Calculated properties

LuRu2Sb (Fm-3m) by a learned potential, at 300 K with vibrations, on a structure that the potential relaxed and DFT didn't -> volume at room temperature from a machine-learned potential including vibrational effects 16.80 Å^3/atom